{"formula": "Sc3IrGa3Ge2", "sg": "#189", "xc": "DFT (r2SCAN)", "magnitude of e²qQ/h at the Ga site [MHz]": 38.7, "highest Ga NQR frequency [MHz]": 19.9, "V_zz(Ge) [×10²¹ V/m²]": -8.13, "asymmetry parameter of the electric field gradient at Ge": 0.00, "magnitude of e²qQ/h at the Ge site [MHz]": 38.5, "highest Ge NQR frequency [MHz]": 6.42}
{"formula": "Ac3Al5SnO14", "sg": "#150", "xc": "DFT (r2SCAN)", "hole effective mass in the ab plane [mₑ]": 6.1, "effective hole mass along the crystallographic c axis [mₑ]": 3.6}
{"formula": "Ba10YBi9O30", "sg": "#2", "xc": "DFT (r2SCAN)", "energy separation between the two highest valence bands [eV]": 0.01}
{"formula": "Ag3In(IO3)6", "sg": "P-1", "xc": "r2SCAN + spin-orbit coupling", "SOC-induced valence-band spin splitting [meV]": 0.00, "linear spin-splitting coefficient for holes [eV Å]": 0.00, "conduction-band spin splitting Δ_c [meV]": 0.00, "k-linear conduction-band spin-splitting coefficient [eV Å]": 0.00}
{"formula": "CuAuSe4", "sg": "P21/m", "xc": "r2SCAN + spin-orbit coupling", "remark": "The undoped crystal's own electrons and holes change the coefficient by 10 μV/K or more up to 10¹⁹ per cm³ at 300 K, up to 10²⁰ at 600 K and up to 10²⁰ at 900 K, and the second set's often at heavier doping and lower temperature too. Those values, of which some even have their sign reversed, hang on the gap, and on giving electrons and holes the same relaxation time. r2SCAN usually makes a gap too narrow. HSE06 gives these bands a gap of 0.52 eV", "intrinsic Seebeck coefficient along the least conductive principal axis at 600 K [μV/K]": 4, "intrinsic Seebeck coefficient along the least conductive principal axis at 900 K [μV/K]": 29}
{"formula": "Ba2LuZrHO5", "sg": "#26", "xc": "DFT (r2SCAN)", "density [g/cc]": 6.75, "decomposition energy (negative if stable) [meV per atom]": 1, "E_coh [eV/atom]": 6.21}
{"formula": "CsPaTeO6", "sg": "Imma", "xc": "r2SCAN + spin-orbit coupling", "SOC-induced valence-band spin splitting [meV]": 0.00, "linear spin-splitting coefficient for holes [eV Å]": 0.00, "conduction-band spin splitting Δ_c [meV]": 0.00, "k-linear conduction-band spin-splitting coefficient [eV Å]": 0.00}
{"formula": "Sn2Ge3SeTe4", "sg": "#160", "xc": "rVV10", "minimum optical phonon frequency ω_min at the Γ point (imaginary modes negative) [cm-1]": 30.97}
{"formula": "La4GeAs2S", "sg": "P2/m", "xc": "r2SCAN+rVV10", "plasma energy ħω_p [eV]": 1.59, "root mean square (RMS) electron velocity on the Fermi surface [×10⁵ m/s]": 4.83, "figure of merit ρ_0λ [×10⁻¹⁶ Ω m²]": 97.4, "minimum plasma energy ħω_p [eV]": 1.37, "largest intraband plasma frequency [eV]": 1.76, "resistivity scaling figure of merit ρλ for the best axis [×10⁻¹⁶ Ω m²]": 77.4}
{"formula": "Mg2Cd3ZnS6", "sg": "P2/m", "xc": "SevenNet-0 (machine-learned potential)", "G_VRH [GPa]": 22.95, "VRH Young's modulus [GPa]": 58.66, "Poisson's ratio ν_H in the Hill approximation": 0.278, "longitudinal wave speed c_L in a polycrystal [km s⁻¹]": 4.079, "transverse elastic wave velocity in the polycrystal [km s⁻¹]": 2.261, "Θ_D (elastic) [K]": 277.0}
{"formula": "Ba4Ga2O7", "sg": "#14", "case": "K_Ba defect, 4e site (0.25, 0.55, 0.79)", "xc": "r2SCAN with HSE06 band edges", "ε(-/0) − E_v [eV]": 1.05, "E_c − ε(-/0) [eV]": 3.99}
{"formula": "rock salt InAs", "sg": "#225", "case": "biaxially strained by +1% in the (001) plane", "xc": "DFT (r2SCAN)", "minimum optical phonon frequency ω_min at the Γ point (imaginary modes negative) [cm-1]": 98.77}
{"formula": "NbWC", "sg": "P3m1", "xc": "DFT (PBEsol)", "elastic constant C13 [GPa]": 179.4, "elastic constant C33 [GPa]": 511.8, "elastic constant C44 [GPa]": 145.1, "direction-averaged Drude plasma frequency [eV]": 5.659, "unscreened plasma energy in the basal plane [eV]": 5.446, "c-axis unscreened plasma energy [eV]": 6.064}
{"formula": "ordered Sc0.75Al0.25N", "sg": "#221", "case": "pressure: 5 GPa", "xc": "PBE0", "calculated minimum direct band gap [eV]": 2.083}
{"formula": "MnPd4Cu3", "sg": "P4/mmm", "xc": "DFT (r2SCAN)", "bulk modulus B_0 [GPa]": 163}
{"formula": "BiCdS2Br", "sg": "C2/m", "case": "Cd vacancy, site 2a at 0 0 0", "xc": "r2SCAN with HSE06 band edges", "remark": "further charges may be stable", "ε(2+/4+) − E_v [eV]": 0.51, "E_c − ε(2+/4+) [eV]": 2.07, "ε(2-/2+) − E_v [eV]": 0.93, "E_c − ε(2-/2+) [eV]": 1.65}
{"formula": "Ca3CuNi2N3", "sg": "#66", "xc": "DFT (PBEsol)", "net magnetization [Bohr magnetons per atom]": 0.0}
{"formula": "MnFe2GaN", "sg": "C2/m", "xc": "DFT (r2SCAN)", "d_NN(Fe–N) [Å]": 1.93, "d_NN(Mn–N) [Å]": 1.94, "d_NN(Mn–Ga) [Å]": 2.68}
{"formula": "CoSi/InP(001) Schottky junction", "xc": "r2SCAN with HSE06 band edges", "remark": "this method failed a lab check: a barrier's change between two contacts on one III–V crystal; this method failed a lab check: a barrier's change between two nitrides or other such compounds on Si or Ge", "barrier height Φ_Bn [eV]": 0.35, "barrier height Φ_Bp [eV]": 0.99}
{"formula": "P43212 SiO2(101) on C2/m Gd3BiO3(100)", "xc": "r2SCAN+rVV10 with HSE06 band edges", "remark": "4f levels left out", "valence band lineup (SiO2 measured from Gd3BiO3) [eV]": -6.13, "conduction band lineup (SiO2 measured from Gd3BiO3) [eV]": 0.84}
{"formula": "ZrN(100)/RbHoS2(10-11)", "xc": "r2SCAN+rVV10", "shortest interatomic distance across the interface [Å]": 2.79, "interface dipole potential step ΔV [eV]": 0.41}
{"formula": "Cu3NbSeS3", "sg": "R3m", "case": "(10-11) surface, ending in half a plane of Cu over 2 S, from the bulk band edges", "xc": "hybrid DFT (HSE06)", "valence band maximum below the vacuum level [eV]": 5.2}
{"formula": "Ba6OSe3S2", "sg": "#12", "case": "electron transport", "xc": "r2SCAN + spin-orbit coupling", "thermoelectric power at 600 K and a carrier density of 1e+18 cm⁻³ [μV/K]": -586, "thermoelectric power at 600 K and a carrier density of 1e+19 cm⁻³ [μV/K]": -390, "thermoelectric power at 600 K and a carrier density of 1e+20 cm⁻³ [μV/K]": -205, "thermoelectric power at 600 K and a carrier density of 1e+21 cm⁻³ [μV/K]": -63}
{"formula": "Cs5PtAs2", "sg": "#194", "xc": "r2SCAN+rVV10", "V_zz(As) [×10²¹ V/m²]": -5.24, "asymmetry parameter of the electric field gradient at As": 0.00, "magnitude of e²qQ/h at the As site [MHz]": 39.4, "highest As NQR frequency [MHz]": 19.7}
{"formula": "BiTa7O19", "sg": "#188", "xc": "hybrid DFT (HSE06)", "calculated band gap [eV]": 4.5}
{"formula": "V5Mo4Au", "sg": "#123", "xc": "DFT (r2SCAN)", "imaginary dielectric function ε_2 (interband only) at 0.5 eV": 106, "imaginary dielectric function ε_2 (interband only) at 0.75 eV": 79, "imaginary dielectric function ε_2 (interband only) at 1 eV": 70, "imaginary dielectric function ε_2 (interband only) at 1.25 eV": 53, "imaginary dielectric function ε_2 (interband only) at 1.5 eV": 37, "imaginary dielectric function ε_2 (interband only) at 2 eV": 28}
{"formula": "K2Mg(CO3)2", "sg": "#166", "case": "calculated at 300 K", "xc": "DFT (r2SCAN)", "50% thermal conductivity accumulation frequency [cm-1]": 75, "90% thermal conductivity accumulation frequency [cm-1]": 209}
{"formula": "RbZn7Pd7TaF48", "sg": "#146", "xc": "r2SCAN0", "formation energy [eV/atom]": -2.1}
{"formula": "Ba3Sc2MoO9", "sg": "#164", "xc": "DFT (r2SCAN)", "α_h": 3.72, "hole polaron binding energy [meV]": 276, "mean energy of the longitudinal polar phonons [meV]": 70}
{"formula": "Zr6IrGa2", "sg": "P-62m", "xc": "DFT (r2SCAN)", "mean Zr Bader volume [Å^3]": 17.9, "mean Ir Bader volume [Å^3]": 27.4, "mean Ga Bader volume [Å^3]": 25.0}
{"formula": "Na2LaPaS4", "sg": "#10", "xc": "DFT (r2SCAN)", "net magnetization [Bohr magnetons per atom]": 0.0}
{"formula": "La2ThScNi4", "sg": "#6", "xc": "DFT (r2SCAN)", "density [g/cc]": 8.04, "decomposition energy (negative if stable) [meV per atom]": 41, "E_coh [eV/atom]": 4.88, "DOS(E_F) [per eV per atom]": 0.66}